DFT results

## ZnIrHf2 (P4/mmm, #123)
DFT (r2SCAN) results
Hf 5d partial density of states at the Fermi level per eV per Hf atom: 0.56
Ir 5d partial density of states at the Fermi level per eV per Ir atom: 0.54
Zn 3d partial density of states at the Fermi level per eV per Zn atom: 0.010

## Al12IrY4 (Im-3m, #229)
DFT (r2SCAN) results
Y 4d partial density of states at the Fermi level per eV per Y atom: 0.38
Ir 5d partial density of states at the Fermi level per eV per Ir atom: 0.20
Al 3p partial density of states at the Fermi level per eV per Al atom: 0.17

## CoZr2 (I4/mcm, #140)
DFT (r2SCAN) results
Zr 4d partial density of states at the Fermi level per eV per Zr atom: 0.80
Co 3d partial density of states at the Fermi level per eV per Co atom: 0.54

## SrMgAl (Imm2)
DFT (r2SCAN) results
Sr 4d partial density of states at the Fermi level per eV per Sr atom: 0.60
Al 3p partial density of states at the Fermi level per eV per Al atom: 0.45

## Au4Hf3Si2 (P-62m, #189)
DFT (r2SCAN) results
Hf 5d partial density of states at the Fermi level per eV per Hf atom: 0.65
Au 5d partial density of states at the Fermi level per eV per Au atom: 0.091
Si 3p partial density of states at the Fermi level per eV per Si atom: 0.096

## In4AuPdEu2 (Amm2, #38)
DFT (r2SCAN) results
Eu 5d partial density of states at the Fermi level per eV per Eu atom: 0.51
Eu 4f partial density of states at the Fermi level per eV per Eu atom: 0.83
Pd 4d partial density of states at the Fermi level per eV per Pd atom: 0.14
Au 5d partial density of states at the Fermi level per eV per Au atom: 0.066
In 5s partial density of states at the Fermi level per eV per In atom: 0.057
In 5p partial density of states at the Fermi level per eV per In atom: 0.40

## Ga2Co2Ca (I4/mmm, #139)
DFT (r2SCAN) results
Ca 3d partial density of states at the Fermi level per eV per Ca atom: 0.12
Co 3d partial density of states at the Fermi level per eV per Co atom: 0.30
Ga 4s partial density of states at the Fermi level per eV per Ga atom: 0.004
Ga 4p partial density of states at the Fermi level per eV per Ga atom: 0.23

## BaNiPuS3 (Cmcm)
DFT (r2SCAN) results
Ba 5d partial density of states at the Fermi level per eV per Ba atom: 0.054
Ni 3d partial density of states at the Fermi level per eV per Ni atom: 0.67
Pu 6d partial density of states at the Fermi level per eV per Pu atom: 0.066
Pu 5f partial density of states at the Fermi level per eV per Pu atom: 1.65
S 3p partial density of states at the Fermi level per eV per S atom: 0.065

## Al3V2Ti (Cmmm, #65)
DFT (r2SCAN) results
Ti 3d partial density of states at the Fermi level per eV per Ti atom: 0.65
V 3d partial density of states at the Fermi level per eV per V atom: 0.73
Al 3p partial density of states at the Fermi level per eV per Al atom: 0.17

## Ga2AgNi2 (P4/mbm, #127)
DFT (r2SCAN) results
Ni 3d partial density of states at the Fermi level per eV per Ni atom: 0.64
Ag 4d partial density of states at the Fermi level per eV per Ag atom: 0.041
Ga 4s partial density of states at the Fermi level per eV per Ga atom: 0.035
Ga 4p partial density of states at the Fermi level per eV per Ga atom: 0.29

## RhV3Hf2 (R-3m, #166)
DFT (r2SCAN) results
Hf 5d partial density of states at the Fermi level per eV per Hf atom: 0.27
V 3d partial density of states at the Fermi level per eV per V atom: 0.55
Rh 4d partial density of states at the Fermi level per eV per Rh atom: 0.20

## Zn4Ni5 (I4/mmm, #139)
DFT (r2SCAN) results
Ni 3d partial density of states at the Fermi level per eV per Ni atom: 0.78
Zn 3d partial density of states at the Fermi level per eV per Zn atom: 0.012

## CaRh2Zn4 (P42/mnm)
DFT (r2SCAN) results
Ca 3d partial density of states at the Fermi level per eV per Ca atom: 0.25
Rh 4d partial density of states at the Fermi level per eV per Rh atom: 0.42
Zn 3d partial density of states at the Fermi level per eV per Zn atom: 0.012

## Bi2InBaCs2 (Pmc21, #26)
r2SCAN+rVV10 results
Ba 5d partial density of states at the Fermi level per eV per Ba atom: 0.12
In 5s partial density of states at the Fermi level per eV per In atom: 0.19
In 5p partial density of states at the Fermi level per eV per In atom: 0.16
Bi 6s partial density of states at the Fermi level per eV per Bi atom: 0.019
Bi 6p partial density of states at the Fermi level per eV per Bi atom: 0.18

## Pt3Ni4Ti (I4/mmm, #139)
DFT (r2SCAN) results
Ti 3d partial density of states at the Fermi level per eV per Ti atom: 0.19
Ni 3d partial density of states at the Fermi level per eV per Ni atom: 0.77
Pt 5d partial density of states at the Fermi level per eV per Pt atom: 0.48

## MgPd12Bi3 (P4/mmm)
DFT (r2SCAN) results
Pd 4d partial density of states at the Fermi level per eV per Pd atom: 0.19
Bi 6s partial density of states at the Fermi level per eV per Bi atom: 0.025
Bi 6p partial density of states at the Fermi level per eV per Bi atom: 0.37

## Zr6Al7 (R-3m)
DFT (r2SCAN) results
Zr 4d partial density of states at the Fermi level per eV per Zr atom: 0.87
Al 3p partial density of states at the Fermi level per eV per Al atom: 0.091

## Ta2V3Rh (P63/mmc)
DFT (r2SCAN) results
Ta 5d partial density of states at the Fermi level per eV per Ta atom: 0.70
V 3d partial density of states at the Fermi level per eV per V atom: 0.92
Rh 4d partial density of states at the Fermi level per eV per Rh atom: 0.63

## AlGaY2Ge (Pmmn, #59)
DFT (r2SCAN) results
Y 4d partial density of states at the Fermi level per eV per Y atom: 0.50
Ga 4s partial density of states at the Fermi level per eV per Ga atom: 0.025
Ga 4p partial density of states at the Fermi level per eV per Ga atom: 0.23
Al 3p partial density of states at the Fermi level per eV per Al atom: 0.16
Ge 4s partial density of states at the Fermi level per eV per Ge atom: 0.008
Ge 4p partial density of states at the Fermi level per eV per Ge atom: 0.21

## La2Ni3AuSb4 (P-4m2)
DFT (r2SCAN) results
La 5d partial density of states at the Fermi level per eV per La atom: 0.27
La 4f partial density of states at the Fermi level per eV per La atom: 0.10
Ni 3d partial density of states at the Fermi level per eV per Ni atom: 0.45
Au 5d partial density of states at the Fermi level per eV per Au atom: 0.075
Sb 5s partial density of states at the Fermi level per eV per Sb atom: 0.027
Sb 5p partial density of states at the Fermi level per eV per Sb atom: 0.24

## RhYC2 (Amm2, #38)
DFT (r2SCAN) results
Y 4d partial density of states at the Fermi level per eV per Y atom: 0.19
Rh 4d partial density of states at the Fermi level per eV per Rh atom: 0.28
C 2p partial density of states at the Fermi level per eV per C atom: 0.093

## CrZr10Sb4As (I422, #97)
DFT (r2SCAN) results
Zr 4d partial density of states at the Fermi level per eV per Zr atom: 0.88
Cr 3d partial density of states at the Fermi level per eV per Cr atom: 0.89
Sb 5s partial density of states at the Fermi level per eV per Sb atom: 0.012
Sb 5p partial density of states at the Fermi level per eV per Sb atom: 0.11
As 4s partial density of states at the Fermi level per eV per As atom: 0.019
As 4p partial density of states at the Fermi level per eV per As atom: 0.095

## Ag5Mg4 (Immm, #71)
DFT (r2SCAN) results
Ag 4d partial density of states at the Fermi level per eV per Ag atom: 0.027

## FePaSi (Cmcm, #63)
DFT (r2SCAN) results
Pa 6d partial density of states at the Fermi level per eV per Pa atom: 0.24
Pa 5f partial density of states at the Fermi level per eV per Pa atom: 0.77
Fe 3d partial density of states at the Fermi level per eV per Fe atom: 0.59
Si 3p partial density of states at the Fermi level per eV per Si atom: 0.27